HSE06+D3 gives CuTaS₃ (space group Pnma, no. 62) a net magnetic moment of 0.00 μB per formula unit.

r²SCAN predicts that Fe₂CoPd (space group R-3m, no. 166) has a net magnetic moment of 8.38 μB per formula unit.

r²SCAN predicts that CrSiAsO (space group P4/nmm) has a net magnetic moment of 0.00 μB per formula unit.

r²SCAN predicts that VPtSi (space group Pnma, no. 62) has a net magnetic moment of 0.00 μB per formula unit.

r2SCAN+rVV10 gives InAl3O6 (space group C2/c) a net magnetic moment of 0.00 μB per formula unit.

HSE06 gives tetragonal CaTiO₃ (space group I4/mcm, no. 140) a net magnetic moment of 0.00 μB per formula unit.

HSE06 gives Co₄AlInGaGe (space group Pmm2, no. 25) (remark: another spin order may be lower) a net magnetic moment of 3.78 μB per formula unit.

r²SCAN predicts that CaFe₂S₄ (space group C2/c, no. 15) has a net magnetic moment of 0.00 μB per formula unit.

r²SCAN predicts that Tl₂UO₄ (space group Cmce, no. 64) has a net magnetic moment of 0.00 μB per formula unit.

PBEsol gives TiBiO₃ (space group Pm-3m, no. 221) a net magnetic moment of 0.00 μB per formula unit.

r²SCAN predicts that CaPaF₆ (space group Fm-3m, no. 225) (remark: the magnetic order is undecided) has a net magnetic moment of 1.00 μB per formula unit.

r2SCAN+rVV10 predicts that Cu₂HgGeTe₄ (space group P2₁/m, no. 11) has a net magnetic moment of 0.00 μB per formula unit.

r2SCAN+rVV10 gives NaHf4Cu2Si4As2Te2Cl (space group I4/mmm) a net magnetic moment of 0.00 μB per formula unit.

r²SCAN gives HfTa₂Sn₃ (space group P2₁2₁2₁, no. 19) a net magnetic moment of 0.00 μB per formula unit.

r2SCAN+rVV10 gives PdPtHg2Bi2 (space group P-1) a net magnetic moment of 0.00 μB per formula unit.

rVV10 predicts that YMnSi (space group P4/nmm, no. 129) (remark: other calculations of this phase find no net moment) has a net magnetic moment of 1.77 μB per formula unit.

r²SCAN predicts that NbAs (space group I4₁md, no. 109) has a net magnetic moment of 0.00 μB per formula unit.

r²SCAN gives BaCu3O4 (space group Cmmm) a net magnetic moment of 0.00 μB per formula unit.

r²SCAN predicts that Cr₄Ir₂O₉F₂ (space group C2/m, no. 12) (remark: another spin order may be lower) has a net magnetic moment of 10.00 μB per formula unit.

r²SCAN predicts that CsRu₂Sb₂ (space group I4/mmm, no. 139) has a net magnetic moment of 0.00 μB per formula unit.

r2SCAN+rVV10 predicts that SiC (space group Pbam, no. 55) has a net magnetic moment of 0.00 μB per formula unit.

r²SCAN gives Sr₂PdH₄ (space group I4/mmm, no. 139) a net magnetic moment of 0.00 μB per formula unit.

r²SCAN gives Ni₂Ga₃ (space group P-3m1, no. 164) a net magnetic moment of 0.00 μB per formula unit.

r²SCAN predicts that HfAu (space group P4/nmm, no. 129) has a net magnetic moment of 0.00 μB per formula unit.